Simulation summary

DD-RSH-CAM with spin-orbit coupling run on ZnBe2Se3 in Imm2 finished: computed DD-RSH-CAM minimum direct gap minus fundamental gap = 0.29 eV
DD-RSH-CAM with spin-orbit coupling run on CaY2Te4 in Pnma finished: computed DD-RSH-CAM minimum direct gap minus fundamental gap = 0.00 eV
DD-RSH-CAM with spin-orbit coupling run on MgAlSbTe in P3m1 finished: computed DD-RSH-CAM minimum direct gap minus fundamental gap = 0.00 eV
DD-RSH-CAM with spin-orbit coupling run on aluminum tin oxide Al2SnO5 in Cmcm finished: computed DD-RSH-CAM minimum direct gap minus fundamental gap = 0.20 eV